Hf₃IrNi₂ (No. 65) / r2SCAN / Im ε_inter at ħω = 0.5 eV 81 / Im ε_inter at ħω = 0.75 eV 33 / Im ε_inter at ħω = 1 eV 28 / Im ε_inter at ħω = 1.25 eV 30 / Im ε_inter at ħω = 1.5 eV 19 / Im ε_inter at ħω = 2 eV 14
La2Y (R-3m) / r2SCAN / Im ε_inter at ħω = 0.5 eV 82 / Im ε_inter at ħω = 0.75 eV 59 / Im ε_inter at ħω = 1 eV 47 / Im ε_inter at ħω = 1.25 eV 40 / Im ε_inter at ħω = 1.5 eV 35 / Im ε_inter at ħω = 2 eV 22
Y2Pd3AgGe4 (P-4m2) / r2SCAN / Im ε_inter at ħω = 3 eV 9.8 / Im ε_inter at ħω = 5 eV 7.3
Cu₂ScZn₉ (No. 141) / r2SCAN / Im ε_inter at ħω = 3 eV 23 / Im ε_inter at ħω = 5 eV 4.5
Cu₂Sn₄Sr₃ (No. 12) / r2SCAN / Im ε_inter at ħω = 3 eV 11 / Im ε_inter at ħω = 5 eV 6.0
HfIrMoTa (No. 216) / r2SCAN / Im ε_inter at ħω = 0.5 eV 36 / Im ε_inter at ħω = 0.75 eV 32 / Im ε_inter at ħω = 1 eV 36 / Im ε_inter at ħω = 1.25 eV 27 / Im ε_inter at ħω = 1.5 eV 28 / Im ε_inter at ħω = 2 eV 28
Li2IrGa (F-43m) / r2SCAN / Im ε_inter at ħω = 0.5 eV 20 / Im ε_inter at ħω = 0.75 eV 28 / Im ε_inter at ħω = 1 eV 40 / Im ε_inter at ħω = 1.25 eV 28 / Im ε_inter at ħω = 1.5 eV 20 / Im ε_inter at ħω = 2 eV 16
Ca2Ir3CuSn4 (P-4m2) / r2SCAN / Im ε_inter at ħω = 0.5 eV 75 / Im ε_inter at ħω = 0.75 eV 63 / Im ε_inter at ħω = 1 eV 42 / Im ε_inter at ħω = 1.25 eV 29 / Im ε_inter at ħω = 1.5 eV 20 / Im ε_inter at ħω = 2 eV 9.2
NiSb₇Zr₃ (No. 62) / r2SCAN / Im ε_inter at ħω = 3 eV 21 / Im ε_inter at ħω = 5 eV 11
As₂La₆Se₃Sn (No. 12) / r²SCAN+rVV10 / Im ε_inter at ħω = 3 eV 7.1 / Im ε_inter at ħω = 5 eV 7.4
AlIr₄Mg₃ (No. 123) / r2SCAN / Im ε_inter at ħω = 0.5 eV 46 / Im ε_inter at ħω = 0.75 eV 23 / Im ε_inter at ħω = 1 eV 8.4 / Im ε_inter at ħω = 1.25 eV 6.1 / Im ε_inter at ħω = 1.5 eV 6.0 / Im ε_inter at ħω = 2 eV 10
GaRhY (No. 62) / r2SCAN / Im ε_inter at ħω = 3 eV 15 / Im ε_inter at ħω = 5 eV 7.3
Ni₄Zn (No. 166) / r2SCAN / Im ε_inter at ħω = 3 eV 9.9 / Im ε_inter at ħω = 5 eV 7.9
CN₂OSc₄ (No. 139) / r2SCAN / Im ε_inter at ħω = 3 eV 7.1 / Im ε_inter at ħω = 5 eV 6.7
Ru₄ScZr₅ (No. 123) / r2SCAN / Im ε_inter at ħω = 3 eV 18 / Im ε_inter at ħω = 5 eV 13
PtAsSe4 (C2/m) / r²SCAN+rVV10 / Im ε_inter at ħω = 0.5 eV 2.8 / Im ε_inter at ħω = 0.75 eV 9.9 / Im ε_inter at ħω = 1 eV 12 / Im ε_inter at ħω = 1.25 eV 14 / Im ε_inter at ħω = 1.5 eV 13 / Im ε_inter at ħω = 2 eV 13